| Compound | Space group | Functional | Energy separation between the two highest valence bands [eV] |
|---|---|---|---|
| BNH2F2 | Cmc21 | r2SCAN+rVV10 | 0.65 |
| O9 Sr3 Ti2 Zr1 | P-3m1, #164 | r2SCAN | 0.00 |
| Ag1 Al1 Sn1 Te4 | I-4, #82 | r2SCAN+rVV10 | 0.00 |
| SrCuAlTe3 | P21/m | r2SCAN+rVV10 | 0.56 |
| C14H26N2O10 | P1 | r2SCAN+rVV10 | 0.03 |
| Al1 Na1 O8 S2 | C2/m, #12 | r2SCAN | 0.27 |
| Er1 Se2 Tl1 | R-3m, #166 | r2SCAN+rVV10 | 0.99 |
| MgZn2Br6·6H2O | Immm, #71 | r2SCAN+rVV10 | 0.00 |
| Fr2 I6 Li1 Sm1 | Fm-3m, #225 | r2SCAN+rVV10 | 0.00 |
| C7H5F2NO2 | P212121, #19 | r2SCAN+rVV10 | 0.00 |
| Bi5Al3Cl12 | R-3c | r2SCAN+rVV10 | 0.00 |
| Ca3 K1 O6 Sb1 | R-3c, #167 | r2SCAN | 0.00 |
| Ba2 Mg1 Se5 Zr1 | Cmc21, #36 | r2SCAN+rVV10 | 0.03 |
| Al2 Ca1 N4 Si1 | Pmn21, #31 | r2SCAN | 0.15 |
| C7H8ClNO2 | P21/c, #14 | r2SCAN+rVV10 | 0.00 |
| C9H14ClNO6 | C2/c, #15 | r2SCAN+rVV10 | 0.00 |